First-principles data

[r2SCAN meta-GGA] RuTa2O7F [Cmmm]: CV at 50 K = 26 J/(mol K), CV at 100 K = 81 J/(mol K), CV at 200 K = 162 J/(mol K), CV at 298 K = 205 J/(mol K), CV at 600 K = 252 J/(mol K), CV at 1000 K = 266 J/(mol K)
[r2SCAN+rVV10] C3H5AgOS2 [P2_1/c]: CV at 50 K = 42 J/(mol K), CV at 100 K = 79 J/(mol K), CV at 200 K = 118 J/(mol K), CV at 298 K = 143 J/(mol K), CV at 600 K = 202 J/(mol K), CV at 1000 K = 241 J/(mol K)
[r2SCAN meta-GGA] Cd4Be3Si3O12Se [P-43n]: CV at 50 K = 78 J/(mol K), CV at 100 K = 168 J/(mol K), CV at 200 K = 294 J/(mol K), CV at 298 K = 382 J/(mol K), CV at 600 K = 504 J/(mol K), CV at 1000 K = 545 J/(mol K)
[r2SCAN+rVV10] PrTeCl [P4/nmm]: CV at 50 K = 30.3 J/(mol K), CV at 100 K = 55.2 J/(mol K), CV at 200 K = 68.7 J/(mol K), CV at 298 K = 72.0 J/(mol K), CV at 600 K = 74.1 J/(mol K), CV at 1000 K = 74.7 J/(mol K)
[r2SCAN+rVV10] Ga2Te2Se [Cc]: CV at 50 K = 52.5 J/(mol K), CV at 100 K = 89.5 J/(mol K), CV at 200 K = 113.0 J/(mol K), CV at 298 K = 119.0 J/(mol K), CV at 600 K = 123.5 J/(mol K), CV at 1000 K = 124.0 J/(mol K)
[r2SCAN meta-GGA] Ag6PtF12 [R-3]: CV at 50 K = 160 J/(mol K), CV at 100 K = 283 J/(mol K), CV at 200 K = 390 J/(mol K), CV at 298 K = 428 J/(mol K), CV at 600 K = 462 J/(mol K), CV at 1000 K = 469 J/(mol K)
[r2SCAN meta-GGA] PdSeO4 [C2/c]: CV at 50 K = 22.8 J/(mol K), CV at 100 K = 49.8 J/(mol K), CV at 200 K = 87.0 J/(mol K), CV at 298 K = 109.2 J/(mol K), CV at 600 K = 135.6 J/(mol K), CV at 1000 K = 144.0 J/(mol K)
[r2SCAN+rVV10] GeAsSe [C2/m]: CV at 50 K = 25.2 J/(mol K), CV at 100 K = 47.7 J/(mol K), CV at 200 K = 65.1 J/(mol K), CV at 298 K = 70.2 J/(mol K), CV at 600 K = 73.5 J/(mol K), CV at 1000 K = 74.4 J/(mol K)